We ran r2SCAN+rVV10 with HSE06 band edges on a KBr(100)/ThOTe(001) stack and found that its valence-band offset (KBr minus ThOTe) is -1.28 eV and its conduction-band offset (KBr minus ThOTe) is 3.69 eV.
We ran r2SCAN+rVV10 with HSE06 band edges on a PtO₂(100)/Ca₄Bi₂O(001) stack and found that its valence-band offset (PtO₂ minus Ca₄Bi₂O) is -1.45 eV and its conduction-band offset (PtO₂ minus Ca₄Bi₂O) is -0.26 eV.
When Pbam PbZrO3(001) on F-43m BeTe(110) is calculated with r2SCAN+rVV10 with HSE06 band edges, the valence-band offset (PbZrO₃ minus BeTe) is -1.41 eV and the conduction-band offset (PbZrO₃ minus BeTe) is -0.26 eV.
We ran r2SCAN+rVV10 with HSE06 band edges on P-3m1 Mg3Sb2(10-11) on Fm-3m Mg2Sn(111) and found that its valence-band offset (Mg₃Sb₂ minus Mg₂Sn) is -0.277 eV and its conduction-band offset (Mg₃Sb₂ minus Mg₂Sn) is 0.199 eV.
When a Ba₂ZrS₄(001)/KPrS₂(0001) stack is calculated with r2SCAN+rVV10 with HSE06 band edges (remark: 4f levels left out), the valence-band offset (Ba₂ZrS₄ minus KPrS₂) is -1.25 eV and the conduction-band offset (Ba₂ZrS₄ minus KPrS₂) is -2.97 eV.
When a rhombohedral Ga₂O₃(101̄1)/ZnSiO₃(110) stack is calculated with r2SCAN+rVV10 with HSE06 band edges, the valence-band offset (Ga₂O₃ minus ZnSiO₃) is 0.10 eV and the conduction-band offset (Ga₂O₃ minus ZnSiO₃) is -0.82 eV.
We ran r2SCAN+rVV10 with HSE06 band edges on an orthorhombic BaTiO₃(100)/monoclinic Al₂O₃(100) stack and found that its valence-band offset (BaTiO₃ minus Al₂O₃) is -0.18 eV and its conduction-band offset (BaTiO₃ minus Al₂O₃) is -3.31 eV.
When the interface of AlP with GaP (zincblende) is measured, the valence band offset is 0.55 eV (GaP's edge is the higher). When F-43m GaP(100) on F-43m AlP(100), fit 2 is calculated with r2SCAN+rVV10 with dielectric-dependent hybrid r2SCAN band edges, the valence-band offset (GaP minus AlP) is 0.71 eV.
When a Li₂S(111)/Si(111) stack, lattice match 2 is calculated with r2SCAN+rVV10 with HSE06 band edges, the valence-band offset (Li₂S minus Si) is -1.64 eV and the conduction-band offset (Li₂S minus Si) is 1.57 eV.
We ran r2SCAN+rVV10 with HSE06 band edges on R-3 Ba2BiSbO6(10-14) on P63/mmc MoSe2(0001), fit 2 and found that its valence-band offset (Ba₂BiSbO₆ minus MoSe₂) is -0.353 eV and its conduction-band offset (Ba₂BiSbO₆ minus MoSe₂) is 0.947 eV.
When a BaSrTi₂O₆(100) [perovskite (110)]/Sc₂Te₃(001) stack is calculated with r2SCAN+rVV10 with HSE06 band edges, the valence-band offset (BaSrTi₂O₆ minus Sc₂Te₃) is -2.69 eV and the conduction-band offset (BaSrTi₂O₆ minus Sc₂Te₃) is 0.29 eV.
We ran r2SCAN+rVV10 with HSE06 band edges on R-3m BaGeF6(11-20) on P-4m2 AlInP2(100) [zincblende (110)] and found that its valence-band offset (BaGeF₆ minus AlInP₂) is -5.23 eV and its conduction-band offset (BaGeF₆ minus AlInP₂) is 1.14 eV.
When I4/m Ba2CaWO6(001) on Pm-3m ScF3(100) is calculated with r2SCAN+rVV10 with HSE06 band edges, the valence-band offset (Ba₂CaWO₆ minus ScF₃) is 2.74 eV and the conduction-band offset (Ba₂CaWO₆ minus ScF₃) is -1.81 eV.
When a BiNbO₄(110)/AlTaO₄(010) stack is calculated with r2SCAN+rVV10 with HSE06 band edges, the valence-band offset (BiNbO₄ minus AlTaO₄) is -0.13 eV and the conduction-band offset (BiNbO₄ minus AlTaO₄) is -0.97 eV.
When a P(010)/Ag₂MoO₄(110) stack is calculated with r2SCAN+rVV10 with HSE06 band edges, the valence-band offset (P minus Ag₂MoO₄) is 1.50 eV and the conduction-band offset (P minus Ag₂MoO₄) is -1.60 eV.
We ran r2SCAN+rVV10 with HSE06 band edges on a BaGeO₃(001)/Bi₂O₂Te(112) stack and found that its valence-band offset (BaGeO₃ minus Bi₂O₂Te) is -3.46 eV.